We ran r2SCAN on Ga5Au7La (Imm2, #44) and found that its E above hull is 93 meV/atom, its cohesive energy is 3.56 eV per atom, its DOS at the Fermi level is 0.24 per eV per atom, its unrenormalized Sommerfeld coefficient γ0 is 7.4 mJ/(mol K²), its mass density is 13.05 g cm⁻³ and its formation energy with SOC is -0.323 eV per atom.
We ran r2SCAN on GaMoCo2 (P4/mmm, #123) and found that its E above hull is 65 meV/atom, its cohesive energy is 4.54 eV per atom, its DOS at the Fermi level is 0.33 per eV per atom, its unrenormalized Sommerfeld coefficient γ0 is 3.12 mJ/(mol K²) and its mass density is 9.41 g cm⁻³.
When PdRuSi (P4/nmm, #129) is calculated with PBEsol+DMFT, the linear specific heat coefficient γ is 7.890 mJ/(mol K²).
When MoNb2O6 (P2/c, #13) is calculated with r2SCAN+U, the vibrational contribution to the entropy at 50 K is 8.1 J/(mol K), the vibrational contribution to the entropy at 100 K is 34.2 J/(mol K), the vibrational contribution to the entropy at 200 K is 99.9 J/(mol K), the vibrational contribution to the entropy at 298 K is 160.2 J/(mol K), the vibrational contribution to the entropy at 600 K is 295.2 J/(mol K) and the vibrational contribution to the entropy at 1000 K is 404.1 J/(mol K).